We ran PBEsol on RuCo<sub>2</sub>Ga<sub>3</sub> (P4/mmm) and found that its lowest q = 0 optical phonon frequency ν<sub>opt</sub> (minus sign if imaginary) is 107.0 cm^-1.
When β-NaTiP<sub>2</sub>O<sub>7</sub> is calculated with r2SCAN+U, the elastic constant C<sub>46</sub> is -15.3 GPa.